Calculated properties

C2H8Li2N8O8 (C2/c) / r2SCAN+rVV10 / electron density-of-states effective mass 15 mₑ / effective DOS Nc (T = 300 K) 1.5e+21 cm^-3 / energy of the next conduction band above the lowest one 0.00 eV / hole effective mass 1.3 mₑ / hole density-of-states effective mass 3.4 mₑ / effective density of states in the valence band at 300 K 1.6e+20 cm^-3